Calculated properties

crystal, symmetry, theory, mass-specific heat capacity at room temperature [kJ/(kg K)]
CuBe2GaSe4, I-42m, r²SCAN, 0.380
Th2S3-type Ti₂O₃, -, r2SCAN+U, 0.655